chalcopyrite CdGeAs2, based on the r²SCAN-rVV10 crystal structure by r2SCAN0 => calculated band gap 1.30 eV [measured: band gap = 0.53 eV (chalcopyrite, 298 K)]
Sc6CrIr5 in Immm, 6 GPa by LDA => calculated band gap 0.00 eV